Formula & Symmetry & Functional & Result \\
\hline
BaIrGe & P213 & r²SCAN & atomization energy per atom 5.01 eV/atom; density of states at the Fermi level 0.70 per eV per atom; band-structure Sommerfeld coefficient γ_band 4.98 mJ/(mol K²); ρ 8.65 g cm⁻³; energy of formation including the spin-orbit interaction -0.641 eV/atom \\
strontium magnesium manganese oxide Sr3MgMn2O7 & Pmm2 & r2SCAN+U & hull distance 65 meV per atom; density of states at the Fermi level 0.05 per eV per atom; band-structure Sommerfeld coefficient γ_band 1.6 mJ/(mol K²); ρ 4.97 g cm⁻³ \\
SrCoGe2O6 & C2/c & r2SCAN+U & vibrational entropy S_vib at T = 50 K 12 J/(mol K); vibrational entropy S_vib at T = 100 K 49 J/(mol K); vibrational entropy S_vib at T = 200 K 131 J/(mol K); vibrational entropy S_vib at T = 298 K 199 J/(mol K); vibrational entropy S_vib at T = 600 K 347 J/(mol K); vibrational entropy S_vib at T = 1000 K 468 J/(mol K) \\
intermetallic Sr6AgAu5 & Cmmm & r²SCAN & hull distance 59 meV per atom; atomization energy per atom 3.24 eV/atom; density of states at the Fermi level 0.72 per eV per atom; band-structure Sommerfeld coefficient γ_band 20.3 mJ/(mol K²); ρ 8.04 g cm⁻³; energy of formation including the spin-orbit interaction -0.671 eV/atom \\
ullmannite-type IrBiTe & - & PET-OMAD-S (machine-learned potential) & softest optical mode frequency at q = 0 (negative if unstable) 70.38 cm^-1; linear CTE α_avg (300 K) 8.147 ppm/°C; mode-averaged Grüneisen parameter at room temperature 1.636; Cp at room temperature 73.08 J/(mol K); absolute entropy at 298.15 K 115.98 J/(mol K) \\
hafnium vanadium iron carbide Hf2V4Fe3C3 & C2/c & r²SCAN & hull distance 57 meV per atom; atomization energy per atom 6.19 eV/atom; density of states at the Fermi level 0.55 per eV per atom; band-structure Sommerfeld coefficient γ_band 15.5 mJ/(mol K²); ρ 8.71 g cm⁻³; energy of formation including the spin-orbit interaction -0.499 eV/atom \\
Rb2ScSi4O10F & I4/m & r²SCAN & CV at 50 K 65 J/(mol K); CV at 100 K 140 J/(mol K); CV at 200 K 245 J/(mol K); CV at 298 K 306 J/(mol K); CV at 600 K 392 J/(mol K); CV at 1000 K 427 J/(mol K) \\
intermetallic Pd5AlSn & P4/mmm & r²SCAN & hull distance 79 meV per atom; atomization energy per atom 4.47 eV/atom; density of states at the Fermi level 0.30 per eV per atom; band-structure Sommerfeld coefficient γ_band 4.97 mJ/(mol K²); ρ 10.01 g cm⁻³; energy of formation including the spin-orbit interaction -0.556 eV/atom \\
cobalt platinum silicide CoPt3Si8 & Pm-3m & PET-OMAD-S (machine-learned potential) & linear CTE α_avg (300 K) 9.236 ppm/°C; mode-averaged Grüneisen parameter at room temperature 1.825; Cp at room temperature 265.3 J/(mol K); absolute entropy at 298.15 K 297.2 J/(mol K) \\
strontium magnesium nitride SrMg2N2 & P-3m1 & PET-OMAD-S (machine-learned potential) & absolute entropy at 298.15 K 99.40 J/(mol K) \\
LaYNi4Ga2 & P-6m2 & r²SCAN & hull distance 26 meV per atom; atomization energy per atom 4.56 eV/atom; density of states at the Fermi level 0.58 per eV per atom; band-structure Sommerfeld coefficient γ_band 11.04 mJ/(mol K²); ρ 7.23 g cm⁻³ \\
cadmium strontium oxide Cd2SrO3 & P-3m1 & PET-OMAD-S (machine-learned potential) & absolute entropy at 298.15 K 174.12 J/(mol K) \\